When Ca3 Gd10 S24 Zr3 (space group P2/m) is calculated with DFT (r2SCAN), the unit cell volume (40 atoms) is 1024 Å³.
When Lu2H3 (space group P42/mcm) is calculated with DFT (r2SCAN), the unit cell volume (10 atoms) is 125.5 Å³ and the volume per atom is 12.55 Å³.
We ran DFT (r2SCAN) on YMoS3 (space group R-3) and found that its unit cell volume (hexagonal axes, 30 atoms) is 763.8 Å³ and its volume per atom is 25.46 Å³.
When SnF$_4$ (stannic fluoride) (space group C2/c) is calculated with CHGNet 0.3.0+D3(BJ) (machine-learned potential), the unit cell volume is 230.4 Å³, the number of atoms in the cell is 20 and the volume per atom is 11.52 Å³.
We ran DFT (r2SCAN) on Hg1 Na1 Rb1 Sn1 Te4 (space group I-4) and found that its unit cell volume (Z = 2) is 622.9 Å³.
When As2 Be8 P4 Yb1 (space group Immm) is calculated with DFT (r2SCAN), the unit cell volume (Z = 2) is 432.6 Å³.
When wurtzite GaN (space group P63mc) is calculated with revTPSS, the unit cell volume (4 atoms) is 46.03 Å³ and the volume per atom is 11.51 Å³.
We ran rev-vdW-DF2 on S1 Se5 (space group P1) and found that its unit cell volume (Z = 1) is 149.6 Å³.